LaRh4Sn in F-43m; r²SCAN; average Bader volume of La: 18.7 Å3; average Bader volume of Rh: 17.2 Å3; average Bader volume of Sn: 19.8 Å3
CaMn5Br12 in C2/m; r²SCAN+U+rVV10 shifted to the HSE06 gap; long-wavelength refractive index: 1.92; clamped-ion dielectric permittivity ε(∞): 3.68; refractive index at 589 nm: 1.96; long-wavelength birefringence: 0.040; birefringence Δn at 589 nm: 0.044; Abbe no.: 30
ilmenite-type TiSnO3 in R-3; r²SCAN; formation energy from the elements: -2.5 eV atom⁻¹
La3Au3Bi4 in I-43d; r²SCAN+rVV10; stiffness coefficient c11: 122 GPa; stiffness coefficient c12: 50.8 GPa; stiffness coefficient c44: 40.9 GPa
orthorhombic GeS2; r²SCAN+rVV10 and r²SCAN (remark: signs depend on the cell's orientation); piezoelectric strain coefficient d15: -1.3 pC/N; piezoelectric strain coefficient d24: -8.7 pC/N; piezoelectric strain coefficient d31: -2.1 pC/N; piezoelectric strain coefficient d32: 1.1 pC/N; piezoelectric strain coefficient d33: -1.3 pC/N
Hg2ZnSeTe2 in Imm2, at 3 GPa; r²SCANh+SOC; calculated electronic band gap: 0.4 eV
Ni6Ga5 in C2/m; r²SCAN; distance between the nearest nickel and gallium atoms: 2.35 angstrom; Ni–Ni nearest-neighbor distance: 2.46 angstrom
C14H12Cl6Si2 in P-1; GLLB-SC (remark: doubtful); directional harmonic mean hole mass ⟨1/m_h*⟩⁻¹: 5.336 m₀